Computed values

ZrNiAs (P6_3/mmc, hexagonal) was studied in r2SCAN, where its energy above the hull (EAH) equals 0.0 meV per atom, its cohesive energy (E_coh) equals 5.39 eV/atom, its D(E_F) equals 0.09 per eV per atom, its unrenormalised electronic heat capacity coefficient equals 0.66 mJ/(mol K²) and its calculated density equals 7.83 g/cc.
Within r²SCAN+rVV10, As2Se (P-3m1) is found to have an energy above the hull (EAH) of 27 meV per atom, a cohesive energy (E_coh) of 2.99 eV/atom, a D(E_F) of 0.07 per eV per atom, an unrenormalised electronic heat capacity coefficient of 0.48 mJ/(mol K²) and a calculated density of 5.54 g/cc.